{"formula": "Sr2V0.467Ir0.533O4", "sg": "I4/mmm", "case": "random solid solution", "xc": "HSE06", "remark": "One of its two starts of the spins gave no result, and may have been far lower, so its energies are only upper limits", "calculated band gap [eV]": 0.64}
{"formula": "K3Y3TeS8", "sg": "R-3m", "xc": "r2SCAN+rVV10", "calculated band gap [eV]": 2.09}
{"formula": "Tl5Hg2I4Br5", "sg": "I4/mcm", "xc": "r2SCAN+rVV10", "calculated band gap [eV]": 2.32}
{"formula": "Cs2Hg3Ti2S8", "sg": "P-1", "xc": "r²SCAN", "calculated band gap [eV]": 2.02}
{"formula": "SrLa2As3", "sg": "P-3m1", "xc": "r2SCAN+rVV10", "calculated band gap [eV]": 0.00}
{"formula": "C16H26Cl4N2O8Pt", "sg": "P-1", "xc": "HSE06", "calculated band gap [eV]": 3.71}
{"formula": "C2H6Zn", "sg": "P21/c", "case": "with the lattice vectors of C2H6Cd", "xc": "rVV10", "calculated band gap [eV]": 3.94}
{"formula": "Nb2AlC MAX phase", "sg": "P63/mmc", "case": "+2.4% uniaxial strain along [11-20]", "xc": "PBEsol", "calculated band gap [eV]": 0.00, "expt.": "unstrained Nb2AlC (MAX phase, P63/mmc): band gap = 0 eV (a metal, no gap)"}
{"formula": "Ti2SbBi", "sg": "R-3m", "xc": "SOGGA", "calculated band gap [eV]": 0.00}
{"formula": "ordered AgBr0.2I0.8", "sg": "I4/mmm", "case": "-2% (110) biaxial strain", "xc": "PBEsol", "calculated band gap [eV]": 0.28}
{"formula": "ramsdellite TiO2", "sg": "Pnma", "xc": "HSE06", "calculated band gap [eV]": 4.17, "expt.": "TiO2 (anatase, I41/amd): band gap = 3.2 eV (bulk)"}
{"formula": "Sc4Au4Te7Se", "sg": "R3m", "xc": "HSE06", "calculated band gap [eV]": 0.68}
{"formula": "Y2BiO2", "sg": "I4/mmm", "xc": "r2SCAN+SOC", "calculated band gap [eV]": 0.00, "expt.": "band gap = 0 eV (a metal, no gap)"}
{"formula": "Ba2HgAuAs2", "sg": "P-6m2", "xc": "LDA", "calculated band gap [eV]": 0.00}
{"formula": "Ca2AuP", "sg": "Cm", "xc": "HSE06", "calculated band gap [eV]": 0.88}
{"formula": "BaRh2Sn", "sg": "R-3m", "xc": "HSE06", "calculated band gap [eV]": 0.00}
{"formula": "RbPaVO5", "sg": "C2/c", "xc": "r²SCAN", "calculated band gap [eV]": 0.23}
{"formula": "Sr2Mo0.75Ru0.25O4", "sg": "I4/mmm", "case": "random solid solution", "xc": "HSE06", "remark": "One of its two starts of the spins gave no result, and may have been far lower, so its energies are only upper limits", "calculated band gap [eV]": 0.86}
{"formula": "CuNi7S16", "sg": "R-3", "xc": "HSE06", "calculated band gap [eV]": 0.00}
{"formula": "Zn4Si2O7(OH)2", "sg": "Cm", "xc": "HSE06", "calculated band gap [eV]": 5.13}
{"formula": "jeppeite (potassium hexatitanate)", "xc": "HSEsol", "calculated band gap [eV]": 4.59, "expt.": "band gap = 3.5 eV (powder)"}
{"formula": "Na3PaSe4", "sg": "Cmmm", "xc": "HSE06", "calculated band gap [eV]": 2.27}
{"formula": "Sc2TaNbGe2", "sg": "P-4m2", "xc": "r²SCAN", "calculated band gap [eV]": 0.00}
{"formula": "K2Ca3I8", "sg": "C2/m", "xc": "GW (G0W0 from r2SCAN)", "calculated band gap [eV]": 6.45}